DFT results

C15 YbFe2 (Fd-3m), point defect Ni_{Fe}, 1/16 substitution / MGGAC (remark: 4f moments left out) / density of states N(E) averaged over approximately E_F ± 0.4 eV 0.938 states/eV per atom / spin polarization near the Fermi level -63.45 % / total spin magnetic moment of the cell 34.32 μB / largest local magnetic moment (spin contribution) 2.502 μB
MnNi6Zn (P4/mmm) / r²SCAN / formation energy per atom -0.2 eV/atom
Rb2KAsBr6 (Fm-3m) / r²SCAN+rVV10 / energy above the ground-state hull 76 meV atom⁻¹ / atomization energy per atom 2.80 eV/atom / density 3.51 g cm⁻³
La3Zn (P4/mmm) / r²SCAN / interband part of Im ε(ω) at a photon energy of 0.5 eV 55 / interband part of Im ε(ω) at a photon energy of 0.75 eV 53 / interband part of Im ε(ω) at a photon energy of 1 eV 39 / interband part of Im ε(ω) at a photon energy of 1.25 eV 38 / interband part of Im ε(ω) at a photon energy of 1.5 eV 29 / interband part of Im ε(ω) at a photon energy of 2 eV 22
low-temperature La2WO6 / r²SCAN shifted to the HSE06 gap / static refractive index n(0) 2.14 / ion-clamped dielectric constant 4.59 / n(589 nm) 2.20 / Δn(λ → ∞) 0.033 / birefringence at 589 nm 0.036 / Abbe no. 29
Mg3Rh2Ga (Fd-3m) / r²SCAN / plasma frequency 2.97 eV / rms band velocity at the Fermi level 4.08 ×10⁵ m/s / product of electrical resistivity ρ and carrier mean free path λ 25.0 ×10⁻¹⁶ Ω m²
hexagonal diamond Si, point defect Al_{Si} / HSE06 / (0/1-) charge transition level above the VBM 0.04 eV / (0/1-) charge transition level below the CBM 0.93 eV; vs expt.: Si (diamond, Fd-3m): defect level above the valence band = 0.067 eV (single crystal, for Al, acceptor); Si (phase not stated): defect level above the valence band = 0.067 eV (for Al, 4.2 K, acceptor, optical ionisation energy, about 1e16 dopants per cm3, infrared absorption)
BaAu4Sn (Cmcm) / r²SCAN / average QTAIM charge of Ba 1.45 e / average QTAIM charge of Au -0.57 e / average QTAIM charge of Sn 0.84 e
B2TeSeS2 (P-1) / LDA / formation energy per atom -0.1 eV/atom
non-crystalline Si0.94Zr0.06OxNy (N/(N+O) = 0.28) / r²SCAN+rVV10 (remark: a learned potential made the glass) / density 2.689 g cm⁻³ / elastic modulus 108.745 GPa / ⟨CN_cation⟩ 4.045 / mean bond length ⟨d⟩ 1.693 Å / per-atom formation energy -2.369 eV/atom
rhombohedral SmOF, electron transport / r²SCAN with spin–orbit coupling / Seebeck coefficient α for a doping density of 1e+18/cm³ at 900 K -745 μV K⁻¹ / Seebeck coefficient α for a doping density of 1e+19/cm³ at 900 K -547 μV K⁻¹ / Seebeck coefficient α for a doping density of 1e+20/cm³ at 900 K -348 μV K⁻¹ / Seebeck coefficient α for a doping density of 1e+21/cm³ at 900 K -151 μV K⁻¹
HfRh3Al2 (P4/mmm) / r²SCAN / plasma frequency 5.00 eV / rms band velocity at the Fermi level 6.36 ×10⁵ m/s / product of electrical resistivity ρ and carrier mean free path λ 14.1 ×10⁻¹⁶ Ω m² / lowest free-carrier plasma energy 4.59 eV / max. plasma freq. 5.74 eV / resistivity scaling figure of merit ρλ for the best axis 11.5 ×10⁻¹⁶ Ω m²
Hg2CdTeSe2 (Cmc2_1) / r²SCAN+rVV10 / average QTAIM charge of Hg 0.38 e / average QTAIM charge of Cd 0.70 e / average QTAIM charge of Te -0.38 e / average QTAIM charge of Se -0.54 e
InTa3O9 (P21/m) / r²SCAN / stiffness matrix element C11 253 GPa / stiffness matrix element C12 54.0 GPa / stiffness matrix element C13 85.9 GPa / stiffness matrix element C22 408 GPa / stiffness matrix element C23 15.4 GPa / stiffness matrix element C33 212 GPa
Pd2AuMg (P4_2/mmc) / LDA / density of states N(E) averaged over approximately E_F ± 0.4 eV 0.306 states/eV per atom
TiTaS4 (P2/m) / r²SCAN+rVV10 / bulk elastic modulus 46 GPa
LiMgHf2Rh4 (R-3m) / r²SCAN / average QTAIM charge of Li 0.85 e / average QTAIM charge of Mg 1.58 e / average QTAIM charge of Hf 1.65 e / average QTAIM charge of Rh -1.43 e
LiCdSeCl (R3m) / DD-PBE0 / theoretical band gap E_g 3.0 eV
Heusler Ru2NbAl / r²SCAN / first-neighbor distance r(Ru–Al) 2.66 Å / first-neighbor distance r(Ru–Nb) 2.66 Å
CsDySiS4 (P2_12_12_1) / r²SCAN+rVV10 and r²SCAN / electron polaron coupling constant α 4.33 / polaron binding energy for electrons 113 meV / average energy of the polar longitudinal-optic modes 25 meV
RbK2AcI6 (R3) / r²SCAN+rVV10 / theoretical minimum direct band gap 4.65 eV / theoretical E_g^SOC 4.28 eV
Ge2CSi5 (I-4) / HISS / volume per atom 17 Å³/atom
YFeW2O8 (P-1) / r²SCAN+U / mean Y Bader volume 12.1 Å³ / mean Fe Bader volume 10.3 Å³ / mean W Bader volume 9.4 Å³ / mean O Bader volume 12.9 Å³
CoSO4·4H2O (P2_1/c) / r²SCAN+U+rVV10 / energy above the ground-state hull 0.0 meV atom⁻¹ / density 2.48 g cm⁻³; vs expt.: density = 2.33 g/cm³ (aplowite)
Ba2Cu2S3 (C2/m) / r²SCAN+rVV10 / absolute value of the nuclear quadrupole coupling constant of copper 57.1 MHz / maximum copper nuclear quadrupole resonance (NQR) frequency 28.6 MHz
CaPd3Zn2 (P6/mmm) / r²SCAN / ρ × λ (worst axis) 25.5 ×10⁻¹⁶ Ω m²
Nb2Rh2InSb (I-42d), holes / r²SCAN with spin–orbit coupling (remark: The undoped crystal's own electrons and holes change the coefficient by 10 μV/K or more up to 10¹⁸ per cm³ at 600 K and up to 10¹⁹ at 900 K, and the second set's often at heavier doping and lower temperature too. Those values hang on the gap, and on giving electrons and holes the same relaxation time. HSE06 gives these bands a gap of 0.82 eV) / (S²σ/τ)_max at T = 300 K 5.8 ×10¹⁰ W/(m K² s) / (S²σ/τ)_max at T = 600 K 18 ×10¹⁰ W/(m K² s) / (S²σ/τ)_max at T = 900 K 30 ×10¹⁰ W/(m K² s)
AuAlS2 (P6_3/mmc) / r²SCAN / pressure derivative of the band gap -34.1 meV/GPa / theoretical band-gap deformation potential dE_g/d ln V 2.66 eV / theoretical slope of the minimum direct gap vs. ln(V/V_0) 1.27 eV / bulk modulus −V(∂P/∂V) 78.2 GPa
Y5Mg4Ag (P4/mmm) / r²SCAN / shear modulus μ 25.1 GPa / Young's modulus E 64.0 GPa / Poisson's ratio 0.28 / density 4.02 g cm⁻³ / bulk modulus −V(∂P/∂V) 47.6 GPa / universal elastic anisotropy index 1.7
Ca2MnRh3As4 (P-4m2) / r²SCAN / volume per atom 18 Å³/atom
Zn3BeTe4 (P-43m), Be on Zn's site, in the growth that favours it most / r²SCAN+rVV10 with HSE06 band edges / defect formation energy E^f for a mid-gap Fermi level 0.04 eV
α-Tl2TeO3 (Pban) / r²SCAN+rVV10 / m_e*[100] 0.50 m0 / electron effective mass along the b axis 0.61 m0 / effective mass of electrons along the crystallographic c axis 1.0 m0